Crystal	Symmetry	Theory	Remark	Result
TiW2ReS8	Pmm2	GFN1-xTB (tight binding)	doubtful: it relaxed to a cell whose proportions differ from the given one's by over 8%	cell volume (Z = 1) 201.1 Å³
Zn₂Ni₉W	P4/mmm	r2SCAN	-	cell volume 134.3 Å³; number of atoms in the cell 12
GaIn₃Se₄	Cmmm	PBEsol	-	cell volume 377.1 Å³; number of formula units Z 2
TaZr₃CN₃	Amm2	r2SCAN	-	cell volume 190.2 Å³; number of atoms in the cell 16; volume per atom 11.89 Å³
InKC₂O₆	R-3	r2SCAN	-	cell volume (hexagonal axes, Z = 3) 395.8 Å³
Pd₂Ba₆O	C2/c	r2SCAN	-	cell volume 1620 Å³; number of atoms in the cell 36
scandium niobate	Cmmm	PBE	-	cell volume (Z = 2) 145.4 Å³
Tm3Nd2Co2In4	Pbam	PBE	-	cell volume (Z = 2) 521.6 Å³